DFT results

zircon-type AsO4Sc (I4_1/amd, no. 141), promethium replacing scandium, at the chemical potential limit most favorable to the defect | r2SCAN with HSE06 band edges (remark: further charges may be stable) | defect formation energy E^f for a mid-gap Fermi level: 0.78 eV
monoclinic Br2LaS2Sb (P2_1/c, no. 14), antimony-site vacancy, Wyckoff 4e, fractional coordinates (0.23, 0.66, 0.95), defect formation energy minimized over allowed chemical potentials | r2SCAN+rVV10 with HSE06 band edges | defect formation energy E^f for a mid-gap Fermi level: 0.87 eV
tetragonal P2S8Zn3 (P-4n2, no. 118), native sulfur interstitial, at the chemical potential limit most favorable to the defect | r2SCAN with HSE06 band edges (remark: further charges may be stable) | defect formation energy E^f for a mid-gap Fermi level: 1.23 eV
orthorhombic BeTe2Zn (Pmn2_1, no. 31), fluorine replacing tellurium, Wyck. 2a, frac. coords. 0 0.39 0.27, most defect-favoring growth limit | r2SCAN+rVV10 with HSE06 band edges | defect formation energy E^f for a mid-gap Fermi level: 2.82 eV
orthorhombic ordered Mg0.75Hg0.25Se (Pmn2_1, no. 31), native selenium interstitial, at the chemical potential limit most favorable to the defect | r2SCAN+rVV10 with HSE06 band edges (remark: further charges may be stable) | defect formation energy E^f for a mid-gap Fermi level: 1.19 eV
orthorhombic O2Zr (Pca2_1, no. 29), cobalt replacing zirconium, at the chemical potential limit most favorable to the defect | r2SCAN with HSE06 band edges | defect formation energy E^f for a mid-gap Fermi level: 0.94 eV
AgGaSiS4 (I-4), Ga on Ag's site, in the growth that favours it most | r2SCAN with HSE06 band edges | defect formation energy E^f for a mid-gap Fermi level: 1.69 eV
BaCa2(CO3)2F2 (Cmcm), F on O's site, site 16h at 0.2 0.16 0.13, in the growth that favours it most | r2SCAN with HSE06 band edges | defect formation energy E^f for a mid-gap Fermi level: 2.33 eV
rhombohedral Ga4HgSb4Te (R3m, no. 160), gallium-site vacancy, Wyck. 3a, frac. coords. 0 0 0.2, most defect-favoring growth limit | r2SCAN+rVV10 with HSE06 band edges | defect formation energy E^f for a mid-gap Fermi level: 1.80 eV
tetragonal AgCuHgS4Si (I-4, no. 82), sulfur-site vacancy, at the chemical potential limit most favorable to the defect | r2SCAN with HSE06 band edges (remark: further charges may be stable) | defect formation energy E^f for a mid-gap Fermi level: 1.27 eV
monoclinic Al2Cu2STe3 (C2, no. 5), tellurium antisite on the sulfur site, at the chemical potential limit most favorable to the defect | r2SCAN+rVV10 with HSE06 band edges | defect formation energy E^f for a mid-gap Fermi level: -0.05 eV
monoclinic Cu2S2Se2SiZn (C2, no. 5), sulfur antisite on the selenium site, at the chemical potential limit most favorable to the defect | r2SCAN with HSE06 band edges | defect formation energy E^f for a mid-gap Fermi level: 0.03 eV